stibivanite-2O (VSb₂O₅), (010) surface, O termination above Sb by r2SCAN+U => on-site magnetic moment μ of the outermost V atoms 0.69 Bohr magnetons
(211)-oriented Nb₆MnRh surface (space group Pm-3), 2 Nb termination above Nb₂MnRh by r²SCAN => on-site magnetic moment μ of the outermost Mn atoms 3.95 Bohr magnetons
Fe5Co (space group Cmmm), (010) surface, ending in 2 Fe over FeCo by r²SCAN => on-site magnetic moment μ of the outermost Fe atoms 2.94 Bohr magnetons, on-site magnetic moment μ of the outermost Co atoms 1.92 Bohr magnetons
(11-20)-oriented Fe₃Co₂Al₃ surface (space group R3m), Fe₃Co₂Al₃ termination above Fe₃Co₂Al₃ by r²SCAN => on-site magnetic moment μ of the outermost Co atoms 1.44 Bohr magnetons
Ba2Cu2CoO2S2 (space group I4/mmm), (101) surface, ending in half a plane of O over Ba by r²SCAN => on-site magnetic moment μ of the outermost Co atoms 2.22 Bohr magnetons
(01-12)-oriented LiCa₃OsO₆ surface (space group R-3c), a half-occupied layer of LiCa termination above O by r²SCAN => on-site magnetic moment μ of the outermost Os atoms 1.26 Bohr magnetons
Ni2GaO4 (space group Fd-3m), (110) surface, ending in half a plane of O over half a plane of NiO and NiGaO2 by r²SCAN => on-site magnetic moment μ of the outermost Ni atoms 1.46 Bohr magnetons
(101)-oriented CePdSb₂ surface (space group P4/nmm), Sb termination above PdSb by r²SCAN => on-site magnetic moment μ of the outermost Ce atoms 1.01 Bohr magnetons
(110)-oriented Pu₂Pt₂In surface (space group P4/mbm), a half-occupied layer of In termination above Pu by r²SCAN => on-site magnetic moment μ of the outermost Pu atoms 5.11 Bohr magnetons
Cu2NiF5 (space group Cmcm), (001) surface, ending in Cu over F by r²SCAN => on-site magnetic moment μ of the outermost Cu atoms 0.44 Bohr magnetons, on-site magnetic moment μ of the outermost Ni atoms 1.69 Bohr magnetons
(021)-oriented CrFe₃Al₂ surface (space group Cmmm), a half-occupied layer of Al termination above Fe by r²SCAN => on-site magnetic moment μ of the outermost Fe atoms 2.89 Bohr magnetons
(110)-oriented FeCo surface (space group Fd-3m), FeCo termination above FeCo by r²SCAN => on-site magnetic moment μ of the outermost Fe atoms 3.04 Bohr magnetons, on-site magnetic moment μ of the outermost Co atoms 2.04 Bohr magnetons
monoclinic wolframite-type CuWO4 (space group P2/c), (100) surface, ending in half a plane of Cu over O by r²SCAN => on-site magnetic moment μ of the outermost Cu atoms 0.63 Bohr magnetons
(100)-oriented NiPd₃ surface (space group P4/mmm), a half-occupied layer of Pd termination above NiPd by r²SCAN => on-site magnetic moment μ of the outermost Pd atoms 0.32 Bohr magnetons, on-site magnetic moment μ of the outermost Ni atoms 1.18 Bohr magnetons
(011)-oriented La₅V₃O₇S₆ surface (space group Pmmn), LaOS termination above O by r²SCAN => on-site magnetic moment μ of the outermost V atoms 1.02 Bohr magnetons
(001)-oriented WOF₃ surface (space group P2₁2₁2₁), a half-occupied layer of F termination above W, OF, OF, W, 4 F and W by r2SCAN+U => on-site magnetic moment μ of the outermost W atoms 0.36 Bohr magnetons
(001)-oriented Ba₂AgMoO₆ surface (space group C2/m), a half-occupied layer of Ag termination above O by r²SCAN => on-site magnetic moment μ of the outermost Ag atoms 0.01 Bohr magnetons
(100)-oriented NiAl₂O₄ surface (space group P4₁22), a half-occupied layer of Ni₂O₄ termination above NiAl₃O₄ by r2SCAN+U => on-site magnetic moment μ of the outermost Ni atoms 1.59 Bohr magnetons